Crystal, Space group, Functional, ΔEf [eV atom⁻¹]
Ni2Pd2Au3In2, "Cm, monoclinic", r²SCAN, -0.19
Ti2MoAu, "P4/mmm, tetragonal", mBEEF, -0.44
Y2LiSb4, P-4m2, PBEsol, -0.75
Mg5MoRh6, "Immm, orthorhombic", r²SCAN, -0.48
Cd3Hg2Zn2S7, "R3m, rhombohedral", r²SCAN, -0.67
Ag3ScZrTe5, "P21/m, monoclinic", r2SCAN+rVV10, -0.69
Ni2PdO4, "Cmmm, orthorhombic", r²SCAN, -0.87
ZrPd6Ga, Amm2, PET-OMat-S (machine-learned potential), -0.67